With r²SCAN, we obtain for cubic Cr4GaCuSe8 (space group F-43m) a states at the Fermi level per eV per atom of its element (Cu 3d) of 0.024, a states at the Fermi level per eV per atom of its element (Ga 4s) of 0.00, a states at the Fermi level per eV per atom of its element (Ga 4p) of 0.001, a states at the Fermi level per eV per atom of its element (Cr 3d) of 0.006 and a states at the Fermi level per eV per atom of its element (Se 4p) of 0.014.